DFT results

formula & symmetry & functional & electron mobility in the cell [cm2/V·s] & hole mobility in the cell [cm2/V·s] \\
\hline
MgGaAlSnAs4 & Pc & AMSET (on r2SCAN's bands) & 1059.9 & 130.3 \\